DFT results

Crystal; Space group; Method; Result
CsZnAs; P-6m2; HSE06; conventional cell volume (Z = 1) 92.92 Å³
Co1 O6 Pd1 Sr1; #162; PET-OMat-S (machine-learned potential); "cell volume V 241.1 Å³; number of formula units Z 2"
Ga3PAs2; P3m1; PBEsol; "cell volume V 130.7 Å³; number of formula units Z 1"
Ta4Nb3; P6/mmm; PBEsol; "volume of the unit cell 126.3 Å³; number of formula units Z 1"
Ca1 Cu2 O4; #57; r²SCAN; cell volume (Z = 4) 318.9 Å³
Cu2 Ga1 Pd4 Y1; #166; r²SCAN; "conventional cell volume (hexagonal axes) 370.1 Å³; number of atoms in the cell 24; volume per atom 15.42 Å³"
Mn2SbAs; P-6m2; r²SCAN; volume of the conventional unit cell (4 atoms) 78.48 Å³
Co1 Pd1; #123; PBEsol; volume of the unit cell (2 atoms) 25.50 Å³
Au4 Mg1 Sc3; #166; r²SCAN; "unit cell volume (hexagonal axes) 454.3 Å³; number of atoms in the cell 24"
Hf1 Si2 Zr1; #47; PET-OMAD-S (machine-learned potential); "unit cell volume 69.27 Å³; number of formula units Z 1; volume per atom 17.32 Å³"
wurtzite CdS; #186; MACE-MPA-0 (machine-learned potential); "cell volume (4 atoms) 105.3 Å³; volume per atom 26.32 Å³"
Au1 Br1 Cl2 Cs1; #123; r²SCAN; volume of the conventional unit cell (20 atoms) 641.8 Å³
GeSi10C; P3m1; r²SCAN; "unit cell volume 224.8 Å³; number of atoms in the cell 12"
As2 Sn3 Te6; #147; r2SCAN+rVV10; "unit cell volume 362.9 Å³; number of formula units Z 1"
As2 Cl6 O2; #12; r2SCAN+rVV10; cell volume (20 atoms) 508.6 Å³
Pd3 Se8 Ta2; #55; r²SCAN; unit cell volume (26 atoms) 612.0 Å³
Hf1 In1 Nb3 Pd1; #1; r²SCAN; unit-cell volume (12 atoms) 220.5 Å³
cubic SrTiO3; -; PBEsol; "unit-cell volume 59.13 Å³; number of atoms in the cell 5"
C1 F2 Sc2; #164; HSE06; volume of the conventional unit cell (Z = 1) 66.05 Å³
Au2 Cl6 Se1; #15; r2SCAN+rVV10; "cell volume 934.2 Å³; number of formula units Z 4"
Pb2 S6 Sn1 Ti1; #38; PBEsol; "volume of the conventional unit cell 539.3 Å³; number of formula units Z 2; volume per atom 26.97 Å³"
CaMgSe2; C2/m; r²SCAN; "unit-cell volume 448.0 Å³; number of atoms in the cell 16; volume per atom 28.00 Å³"
B2 Li1 Rh2; #70; PBE; "conventional cell volume 546.0 Å³; number of formula units Z 8; volume per atom 13.65 Å³"
Br3 O1 P1; #39; r2SCAN+D3(BJ); volume of the unit cell (Z = 4) 593.8 Å³